Computed values

Within r2SCAN meta-GGA, Mg$_{2}$CdZnS$_{4}$ (#111) is found to have a calculated band-gap energy of 2.9 eV.